First-principles data

NbZr3O8 [I4/mmm] by DFT-PBE → unit cell volume (24 atoms) 263.6 Å³
orthorhombic In₄S₄TeSe [Imm2, no. 44] by DFT (r2SCAN) → unit cell volume 635.0 Å³, number of atoms in the cell 20, volume per atom 31.75 Å³